Computed values

When AmKCs₂Cl₆ (Fm3̄m) is calculated with r²SCAN+rVV10, the E_above_hull is 30 meV per atom, the E_coh is 3.67 eV atom⁻¹, the density ρ is 3.59 g/cm3 and the formation energy with SOC is -2.390 eV atom⁻¹.

When ZnCu₂SiTe₂Se₂ (C2) is calculated with r²SCAN, the E_above_hull is 37 meV per atom, the E_coh is 3.28 eV atom⁻¹, the density ρ is 5.54 g/cm3 and the formation energy with SOC is -0.338 eV atom⁻¹.

When Rb₂FrSb (Fm3̄m) is calculated with r²SCAN+rVV10, the E_above_hull is 0.0 meV per atom, the density ρ is 4.89 g/cm3 and the formation energy with SOC is -0.539 eV atom⁻¹.

When AlBeLa₃S₇ (P6₃) is calculated with r²SCAN, the E_above_hull is 66 meV per atom, the E_coh is 5.32 eV atom⁻¹ and the density ρ is 4.17 g/cm3.

When SnGa₄Sb₂Se (I4̄2m) is calculated with r²SCAN+rVV10, the E_above_hull is 47 meV per atom, the E_coh is 3.21 eV atom⁻¹, the density ρ is 5.44 g/cm3 and the formation energy with SOC is -0.225 eV atom⁻¹.

We ran r²SCAN+rVV10 on C₁₁H₂₀N₂O₃ (P1) and found that its E_above_hull is 101 meV per atom, its E_coh is 4.48 eV atom⁻¹ and its density ρ is 1.31 g/cm3.

We ran r²SCAN+rVV10 on K2SiSe3 (C2/m) and found that its E_above_hull is 0.0 meV per atom, its E_coh is 3.59 eV atom⁻¹ and its density ρ is 3.15 g/cm3.

When C₁₃H₁₆FNO (P2₁) is calculated with r²SCAN+rVV10, the E_above_hull is 151 meV per atom, the E_coh is 4.80 eV atom⁻¹ and the density ρ is 1.37 g/cm3.

We ran r²SCAN+rVV10 on N₃S₃F₃ (trithiazyl trifluoride) (R3̄) and found that its E_above_hull is 392 meV per atom, its E_coh is 3.31 eV atom⁻¹ and its density ρ is 2.42 g/cm3. When N3S3F3 (P-421c) is measured, the density is 2.326 g/cm³.

We ran r²SCAN on ZrCeCa₂As₄ (P2/m) and found that its E_above_hull is 13 meV per atom, its E_coh is 4.62 eV atom⁻¹ and its density ρ is 5.11 g/cm3.

When C₁₂H₉N₃O₂S (P1̄) is calculated with r²SCAN+rVV10, the E_above_hull is 283 meV per atom, the E_coh is 5.14 eV atom⁻¹ and the density ρ is 1.58 g/cm3.

When RhFeKCl₆ (P312) is calculated with r²SCAN+U+rVV10, the E_above_hull is 32 meV per atom and the density ρ is 2.94 g/cm3.

When RaH₄P₂O₄ (Ccce) is calculated with r²SCAN+rVV10, the E_above_hull is 59 meV per atom, the E_coh is 4.30 eV atom⁻¹, the density ρ is 3.94 g/cm3 and the formation energy with SOC is -1.616 eV atom⁻¹.

We ran r²SCAN+U+rVV10 on MoAgRbBr₆ (C2/c) and found that its E_above_hull is 73 meV per atom and its density ρ is 4.12 g/cm3.

We ran r²SCAN on CdBeGe₂P₄ (I4̄) and found that its E_above_hull is 44 meV per atom, its E_coh is 3.48 eV atom⁻¹ and its density ρ is 4.08 g/cm3.

We ran r²SCAN+rVV10 on Ca₅Se₄S (Immm) and found that its E_above_hull is 6 meV per atom, its E_coh is 4.86 eV atom⁻¹ and its density ρ is 3.62 g/cm3.

When NbFeMg₂O₆ (R3) is calculated with r²SCAN+U, the E_above_hull is 33 meV per atom and the density ρ is 4.60 g/cm3.

We ran r²SCAN+rVV10 on Pr₅C₂Br₉ (P2₁/c) (remark: 4f levels left out) and found that its E_above_hull is 4 meV per atom and its density ρ is 5.02 g/cm3.

When Ge₂TeSe (R3m) is calculated with r²SCAN+rVV10, the E_above_hull is 85 meV per atom, the E_coh is 3.40 eV atom⁻¹, the density ρ is 5.44 g/cm3 and the formation energy with SOC is -0.066 eV atom⁻¹.

We ran r²SCAN+rVV10 on C6H4O2N2 (P-1) and found that its E_above_hull is 565 meV per atom, its E_coh is 4.99 eV atom⁻¹ and its density ρ is 1.62 g/cm3.

When ZrCe₂Sr₃As₆ (C2/m) is calculated with r²SCAN+rVV10, the E_above_hull is 5 meV per atom, the E_coh is 4.71 eV atom⁻¹ and the density ρ is 5.53 g/cm3.

We ran r²SCAN+rVV10 on Al₂Li₂Te₃Se (C2) and found that its E_above_hull is 8 meV per atom, its E_coh is 3.54 eV atom⁻¹, its density ρ is 3.95 g/cm3 and its formation energy with SOC is -0.917 eV atom⁻¹.

When CsTlTiF6 (P312) is calculated with r²SCAN, the E_above_hull is 52 meV per atom, the E_coh is 4.64 eV atom⁻¹, the density ρ is 4.13 g/cm3 and the formation energy with SOC is -3.201 eV atom⁻¹.

When MnFrSe₂ (C2/c) is calculated with r²SCAN+rVV10, the E_above_hull is 55 meV per atom, the density ρ is 5.42 g/cm3 and the formation energy with SOC is -1.049 eV atom⁻¹.